First-principles data

We ran r2SCAN on Pd8AgBi2 in Immm and found that its conventional cell volume (22 atoms) is 383.9 Å³.
We ran r2SCAN on Pd12Au6In in R-3 and found that its volume of the conventional unit cell (hexagonal axes, Z = 3) is 907.4 Å³ and its volume per atom is 15.92 Å³.
We ran PBE on Y3MnAu5 in R-3 and found that its cell volume (hexagonal axes) is 1155 Å³ and its number of formula units Z is 6.
We ran r2SCAN on Pb (lead) in Fm-3m and found that its conventional cell volume is 124.7 Å³ and its number of atoms in the cell is 4.